When Tb5Ga3 (space group I4/mcm) is calculated with r²SCAN, the distance to the convex hull is 13 meV atom⁻¹, the D(EF) is 0.73 per eV per atom, the bare Sommerfeld coefficient is 13.76 mJ/(mol K²), the theoretical density is 8.07 g/cc and the total magnetic moment without the 4f contribution is 0.80 μB per formula unit. When ScMgPt2Ga4 (space group Amm2) is calculated with r²SCAN, the distance to the convex hull is 12 meV atom⁻¹, the cohesive energy is 4.34 eV atom⁻¹, the D(EF) is 0.34 per eV per atom, the bare Sommerfeld coefficient is 6.40 mJ/(mol K²), the theoretical density is 9.05 g/cc and the SOC-corrected formation energy is -0.776 eV atom⁻¹. When Ca8Mg2Ni (space group C2/m) is calculated with r²SCAN, the distance to the convex hull is 69 meV atom⁻¹, the cohesive energy is 2.24 eV atom⁻¹, the D(EF) is 0.95 per eV per atom, the bare Sommerfeld coefficient is 24.6 mJ/(mol K²) and the theoretical density is 1.90 g/cc. When Hf2Ru3Ga2 (space group C2/m) is calculated with r²SCAN, the distance to the convex hull is 89 meV atom⁻¹, the cohesive energy is 5.93 eV atom⁻¹, the D(EF) is 0.53 per eV per atom, the bare Sommerfeld coefficient is 8.68 mJ/(mol K²), the theoretical density is 11.8 g/cc and the SOC-corrected formation energy is -0.602 eV atom⁻¹. When Y3PdCu2 (space group Cmmm) is calculated with r²SCAN, the distance to the convex hull is 34 meV atom⁻¹, the cohesive energy is 4.48 eV atom⁻¹, the D(EF) is 0.64 per eV per atom, the bare Sommerfeld coefficient is 9.00 mJ/(mol K²) and the theoretical density is 6.59 g/cc. When Rb2AuI8 (space group C2/m) is calculated with r2SCAN+rVV10, the distance to the convex hull is 86 meV atom⁻¹, the cohesive energy is 2.14 eV atom⁻¹, the D(EF) is 0.15 per eV per atom, the bare Sommerfeld coefficient is 3.7 mJ/(mol K²), the theoretical density is 4.74 g/cc and the SOC-corrected formation energy is -0.586 eV atom⁻¹. We ran r²SCAN on SmPt3B (space group P4mm) (remark: 4f levels left out) and found that its distance to the convex hull is 0.0 meV atom⁻¹, its D(EF) is 0.13 per eV per atom, its bare Sommerfeld coefficient is 1.55 mJ/(mol K²), its theoretical density is 15.36 g/cc and its SOC-corrected formation energy is -0.959 eV atom⁻¹. We ran r2SCAN+rVV10 on Ba8AgN2 (space group C2/m) and found that its distance to the convex hull is 56 meV atom⁻¹, its cohesive energy is 3.12 eV atom⁻¹, its D(EF) is 0.62 per eV per atom, its bare Sommerfeld coefficient is 16.2 mJ/(mol K²) and its theoretical density is 3.56 g/cc. We ran r²SCAN on MnPtGa (space group P-62m) and found that its distance to the convex hull is 27 meV atom⁻¹, its cohesive energy is 4.55 eV atom⁻¹, its D(EF) is 0.38 per eV per atom, its bare Sommerfeld coefficient is 2.67 mJ/(mol K²), its theoretical density is 11.7 g/cc and its SOC-corrected formation energy is -0.617 eV atom⁻¹. We ran r²SCAN on NbMnAs2 (space group Pnma) and found that its distance to the convex hull is 62 meV atom⁻¹, its cohesive energy is 4.41 eV atom⁻¹, its D(EF) is 0.26 per eV per atom, its bare Sommerfeld coefficient is 2.44 mJ/(mol K²) and its theoretical density is 7.41 g/cc. We ran r²SCAN on BaAu4Al (space group C2/m) and found that its distance to the convex hull is 85 meV atom⁻¹, its cohesive energy is 3.77 eV atom⁻¹, its D(EF) is 0.30 per eV per atom, its bare Sommerfeld coefficient is 4.20 mJ/(mol K²), its theoretical density is 11.47 g/cc and its SOC-corrected formation energy is -0.548 eV atom⁻¹. We ran r²SCAN on Y2Mo2Ge2C (space group C2/m) and found that its distance to the convex hull is 0.0 meV atom⁻¹, its cohesive energy is 5.62 eV atom⁻¹, its D(EF) is 0.25 per eV per atom, its bare Sommerfeld coefficient is 4.06 mJ/(mol K²) and its theoretical density is 6.91 g/cc. When CuIrO4 (space group I4_1md) is calculated with r²SCAN, the distance to the convex hull is 11 meV atom⁻¹, the cohesive energy is 4.48 eV atom⁻¹, the D(EF) is 0.24 per eV per atom, the bare Sommerfeld coefficient is 3.36 mJ/(mol K²), the theoretical density is 8.71 g/cc and the SOC-corrected formation energy is -0.766 eV atom⁻¹. When Ta3Cr (space group P4/mmm) is calculated with r²SCAN, the distance to the convex hull is 81 meV atom⁻¹, the cohesive energy is 6.77 eV atom⁻¹, the D(EF) is 1.04 per eV per atom, the bare Sommerfeld coefficient is 9.80 mJ/(mol K²), the theoretical density is 15 g/cc and the SOC-corrected formation energy is 0.066 eV atom⁻¹. When InGa4Al (space group C2/m) is calculated with r²SCAN, the distance to the convex hull is 80 meV atom⁻¹, the cohesive energy is 2.81 eV atom⁻¹, the D(EF) is 0.31 per eV per atom, the bare Sommerfeld coefficient is 4.44 mJ/(mol K²) and the theoretical density is 5.63 g/cc. When TiNi5As (space group P4/mmm) is calculated with r²SCAN, the distance to the convex hull is 41 meV atom⁻¹, the cohesive energy is 4.74 eV atom⁻¹, the D(EF) is 0.43 per eV per atom, the bare Sommerfeld coefficient is 7.14 mJ/(mol K²) and the theoretical density is 8.08 g/cc.